Computed values

At the r²SCAN level, LiSrP3O9 [P-1] shows a bulk over shear modulus of 1.58, a longitudinal sound speed of 5.41 km/s, a transverse sound speed of 3.17 km/s, a mean sound speed of 3.52 km/s, a Debye temperature of 451 K and a minimum lattice thermal conductivity of 1.2 W/(m K).
At the AM05 level, HfZrPt2Pd4 [P4/mmm] ((110)-plane biaxial strain: -1.6%) (remark: doubtful: the average over energy may be far from the value at the Fermi level itself, and can even change the other way) shows a density of states within about 0.2 eV of the Fermi level of 0.264 states/eV per atom.
According to r²SCAN+rVV10, AgGaP2Se6 [P-31c] has a distance to the next valence band of 0.00 eV.
According to r²SCAN+rVV10, ScOCl [Pmmn] has a shear modulus of 27.2 GPa, a Young's modulus of 66.6 GPa, a Poisson ratio of 0.22, a density of 2.90 g/cm³, a hydrostatic bulk modulus of 27.0 GPa and a universal anisotropy index of 4.8.
At the r²SCAN level, Ca5Zn2Sb [I4/mcm] shows a mean Bader basin volume (Ca) of 17.9 Å³, a mean Bader basin volume (Zn) of 42.6 Å³ and a mean Bader basin volume (Sb) of 60.3 Å³.
According to r²SCAN+rVV10, Fe(110) on TiO2(100) (rutile type) (remark: this method failed a lab check: a work of adhesion's change between two substrates) has a work of separation of 1.82 J/m², a work of adhesion (at most twice the metal's surface energy) of 1.82 J/m² and a contact angle of 111 degrees.
At the r²SCAN+rVV10 level, C17H18O3 [Cc] shows a formation energy of -0.16 eV per atom.
According to r²SCAN + SOC, NaTlIn2I4 [P2/m] has a valence spin splitting of 0.00 meV, a valence spin splitting coefficient α of 0.00 eV Å, a conduction spin splitting of 0.00 meV and a conduction spin splitting coefficient α of 0.00 eV Å.
At the r²SCAN level, Zr3PtS [Cmcm] shows a states at the Fermi level of 0.73 per eV per atom.
At the r²SCAN level, NiSnGe [Pnma] shows a width of hyperbolic range of 0.00 eV and a mean interband ε2 from 800 to 2500 nm of 26.
At the r²SCAN+U shifted to the HSE06 gap level, ZnNi2O4 [I41/a] shows a refractive index at long wavelengths of 2.69, an electronic permittivity of 7.22, a refractive index at 589 nm of 3.57, a birefringence at long wavelengths of 0.061, a birefringence at 589 nm of 0.386 and an onset of direct absorption at 1 per μm of 2.14 eV.
According to r²SCAN+rVV10, amorphous Ti53Ta30Al17 oxide (remark: a learned potential made the glass) has a harmonic heat capacity (100 K) of 0.171 J/(g K), a harmonic heat capacity (150 K) of 0.272 J/(g K), a harmonic heat capacity (200 K) of 0.354 J/(g K), a harmonic heat capacity (250 K) of 0.418 J/(g K), a harmonic heat capacity (300 K) of 0.466 J/(g K) and a harmonic heat capacity (400 K) of 0.529 J/(g K).